{"compound": "HfCoGe2", "space_group": "P4/nmm, #129", "system": "(101)-oriented surface, 10.4 Å film", "method": "DFT-r2SCAN", "work function [eV]": 4.85}
{"compound": "LaNi4Al6", "space_group": "P-6m2, #187", "method": "DFT-r2SCAN", "remark": "metallic, and in good metals electrons carry most of the heat", "bulk over shear modulus": 1.95, "longitudinal sound speed [km/s]": 6.28, "transverse sound speed [km/s]": 3.46, "mean sound speed [km/s]": 3.86, "Debye temperature [K]": 466, "minimum lattice thermal conductivity [W/(m K)]": 1.2}